Computed values

Task: estimate the PBEsol result for LuGaAl2O6 (No. 123).
Answer: cell volume V (10 atoms) 97.10 Å³ and volume per atom 9.710 Å³

Q: What does SevenNet-0 (machine-learned potential) give for VMnFeGa (No. 131)?
A: The cell volume V is 95.58 Å³ and the number of formula units Z is 2.

Task: estimate the r²SCAN result for KHf4Nb2N9 (No. 12).
Answer: cell volume V (32 atoms) 501.4 Å³

Q: What does r2SCAN+rVV10 give for PHF2 (No. 19)?
A: The cell volume V is 197.6 Å³, the number of atoms in the cell is 16 and the volume per atom is 12.35 Å³.

Task: estimate the PBE+D3(BJ) result for HgGeF6 (No. 123).
Answer: cell volume V 153.7 Å³ and number of formula units Z 1

Q: What does PET-OMAD-S (machine-learned potential) give for ScAlN2 (R-3m)?
A: The cell volume V (hexagonal axes) is 233.3 Å³ and the number of formula units Z is 6.

Q: What does rev-vdW-DF2 give for MoOI2Cl2 (No. 1)?
A: The cell volume V is 157.7 Å³, the number of formula units Z is 1 and the volume per atom is 26.29 Å³.

Task: estimate the r2SCAN+rVV10 result for Pb2SnTiO6 (P4mm).
Answer: cell volume V 130.8 Å³ and number of formula units Z 1

Q: What does PBE+D3(BJ) give for MgHgCl4 (No. 115)?
A: The cell volume V is 162.0 Å³ and the number of atoms in the cell is 6.

Task: estimate the r²SCAN result for TlAgTe3 (No. 15).
Answer: cell volume V 668.0 Å³ and number of formula units Z 4

Task: estimate the SevenNet-0 (machine-learned potential) result for CoNiPd2 (No. 10).
Answer: cell volume V (Z = 1) 53.68 Å³ and volume per atom 13.42 Å³

Q: What does PBE+D3(BJ) give for NbSnSe4 (No. 10)?
A: The cell volume V (6 atoms) is 142.9 Å³.

Q: What does revPBE+D3 give for bixbyite-type Tl2O3?
A: The cell volume V (80 atoms) is 1228 Å³.

Q: What does PET-OMat-S (machine-learned potential) give for Li2TaSbO6 (No. 146)?
A: The cell volume V (hexagonal axes, Z = 3) is 322.3 Å³.

Task: estimate the r²SCAN result for ZnInBiTe (No. 160).
Answer: cell volume V (hexagonal axes, 12 atoms) 404.6 Å³

Q: What does PBE give for Mg4Sn3SiN8 (No. 156)?
A: The cell volume V is 216.0 Å³ and the number of formula units Z is 1.